DFT results

Fr3HBrF in C2/m, monoclinic by HSE => average distance between F and its 6 nearest neighbours 3.302 angstrom, average distance between Br and its 6 nearest neighbours 3.641 angstrom